DFT results

According to r2SCAN meta-GGA, orthorhombic Sr$_{2}$Co$_{5}$B$_{4}$ in Fmmm has a worst-axis resistivity scaling figure of merit ρ$_{0}$ × λ of 27.1 ×10⁻¹⁶ Ω m² and a transport spin polarization P$_{t}$ of -8 %.
According to r2SCAN meta-GGA, tetragonal Cr$_{2}$RuPt$_{9}$ in P4/mmm has an incompressibility of 234 GPa.
According to r2SCAN+rVV10 with HSE06 band edges, Li on Mg's site in MgZnSe2 in Pmn21 (remark: further charges may be stable) has a zero-phonon line for electron capture in charge state 0 of 2.45 eV, a lattice relaxation energy for electron capture by the 0 charge state of 0.52 eV, a mean phonon energy E$_{ph}$ for capture of an electron by the 0 charge state of 28 meV, a lower limit of the Huang-Rhys parameter for electron capture at q = 0 of 18.4, a configuration-coordinate crossing-point barrier for electron capture by the 0 charge state of 1.81 eV and a vertical emission energy for radiative electron capture by the 0 state of 1.93 eV.
At the MACE-MPA-0 (machine-learned potential) level, MgLuNO in P4/mmm shows a heat of formation of -2.30 eV per atom.
At the r2SCAN+rVV10 level, monoclinic C$_{7}$H$_{15}$N$_{3}$O$_{5}$ in P2$_{1}$ shows a distance between the nearest hydrogen and oxygen atoms of 0.97 Å, a distance between the nearest hydrogen and nitrogen atoms of 1.02 Å, a distance between the nearest carbon and hydrogen atoms of 1.09 Å and a distance between the nearest carbon and oxygen atoms of 1.23 Å.
According to r2SCAN meta-GGA, orthorhombic CaMg$_{2}$Au$_{4}$ in Immm has a L* of 87, a CIELAB red-green coordinate a* of -1, a color parameter b* of 3 and a CIELAB chroma of 3.
At the HSE06 hybrid DFT level, Li$_\text{i}$ in a-La$_{0.2}$Al$_{0.2}$O$_{0.6}$ (remark: this method failed its lab check; a learned potential made the glass) shows a SD of the (+1/0) level above E$_{V}$ over sites of 0.24 eV.
According to r2SCAN meta-GGA, monoclinic Zn$_{2}$MnPd$_{2}$O$_{8}$ in C2/m (at 300 K) has a phonon frequency at 50% of cumulative κ$_{lat}$ (grain size 100 nm) of 79 cm-1 and a phonon frequency at 90% of cumulative κ$_{lat}$ (grain size 100 nm) of 230 cm-1.
At the PET-OMat-S (machine-learned potential) level, a rhombohedral FeRh$_{4}$Si$_{2}$(0001) slab in R$\bar{3}$m (19.9 Å film) shows a specific surface energy of 1.70 J/m2.
According to r2SCAN meta-GGA, Rb4B9S9 in P-1 has a linear pressure coefficient of E$_{g}$ of -81.5 meV/GPa, a calculated band gap volume deformation potential of 1.17 eV, a calculated derivative of the smallest direct gap with respect to ln V of 0.96 eV and a B of 14.4 GPa.
At the r2SCAN+rVV10 level, Fm-3m Ir(111) on Fd-3m ZnAl2S4(110) shows a shortest film–substrate distance of 2.27 Å and a potential step due to the interface dipole of 0.400 eV.
According to r2SCAN with spin–orbit coupling, electron carriers in monoclinic BaLaAgO$_{3}$ in P2$_{1}$/m has a Seebeck coefficient S at T = 900 K and doping concentration 1e+18 cm⁻³ of -716 μV K⁻¹, a Seebeck coefficient S at T = 900 K and doping concentration 1e+19 cm⁻³ of -518 μV K⁻¹, a Seebeck coefficient S at T = 900 K and doping concentration 1e+20 cm⁻³ of -325 μV K⁻¹ and a Seebeck coefficient S at T = 900 K and doping concentration 1e+21 cm⁻³ of -152 μV K⁻¹.
At the r2SCAN meta-GGA level, NdCuO3 in C2/m (remark: 4f levels left out) shows a calculated E$_{gap}$ of 1.19 eV.
At the r2SCAN with HSE06 band edges level, Va$_\text{O}$ in tetragonal K$_{3}$(SeO$_{4}$)F in I4/mcm (remark: further charges may be stable) shows a free-to-bound emission linewidth at 300 K (electron capture in charge state +1) of 0.70 eV.
According to r2SCAN+rVV10, trigonal Fe$_{2}$Co$_{3}$Ge in P$\bar{3}$m1 (-2% uniaxial strain along [0001]) has an average volume per atom of 11.3 Å3/atom.
According to r2SCAN meta-GGA, Ti3Ni4Bi2Sb2 in I-42m (remark: signs depend on the cell's orientation) has an electronic EO coefficient r$_{41}$^el of 0.91 pm/V and an electronic EO coefficient r$_{63}$^el of 0.92 pm/V.
According to r2SCAN+U, cubic K$_{2}$UPuO$_{6}$ in Fm$\bar{3}$m has an opposite-spin valence band edge below the VBM of 0.94 eV and an opposite-spin CBM relative to the overall CBM of 0.14 eV.
At the r2SCAN meta-GGA level, trigonal Ba$_{3}$MgSb$_{2}$O$_{9}$ in P$\bar{3}$m1 shows a Sb quadrupolar coupling constant C$_{Q}$ (absolute value) of 70.9 MHz and a highest-frequency Sb NQR line of 21.3 MHz.
According to r2SCAN meta-GGA, monoclinic PtGeSi in P2$_{1}$/c has a L* of 72, a CIELAB red-green coordinate a* of 4, a color parameter b* of 2 and a CIELAB chroma of 5.
According to r2SCAN meta-GGA, orthorhombic TaW$_{2}$Mo in Pmmm has a heat of formation of -0.11 eV per atom.
According to r2SCAN meta-GGA, hexagonal Y$_{3}$Au$_{2}$Cd$_{3}$ in P$\bar{6}$2m has a real part of the dielectric constant at a wavelength of 633 nm of -8.1 and an imaginary part of the relative permittivity at 633 nm of 13.
At the r2SCAN meta-GGA level, tetragonal Cr$_{2}$MnSnN in P4/mmm shows an intraband plasma frequency of 2.27 eV, an rms electron group velocity at E$_{F}$ of 2.59 ×10⁵ m/s, a bulk resistivity × electron mean free path of 27.2 ×10⁻¹⁶ Ω m², a minimum plasma energy ħω_p of 2.20 eV, a maximum Drude plasma frequency of 2.39 eV and a resistivity × MFP along the best axis of 26.8 ×10⁻¹⁶ Ω m².
According to r2SCAN+rVV10, PoS in P1 has an average volume of polonium atoms by Bader partitioning of 32.7 Å3 and an average volume of sulfur atoms by Bader partitioning of 25.3 Å3.
According to PBEsol+DMFT at 600 K with a fixed double counting, paramagnetic, orthorhombic MgRh$_{8}$Sn$_{2}$ in Immm has an energy gap from paramagnetic DMFT of 0.0 eV, a DMFT mass enhancement 1/Z of 1.22, a DMFT Sommerfeld coefficient per mole of formula units of 31.4 mJ/(mol K²), a maximum DMFT instantaneous local moment √⟨m_z²⟩ of 1.25 Bohr magnetons and a largest persistent on-site moment along one axis in the paramagnetic DMFT solution of 0.12 Bohr magnetons.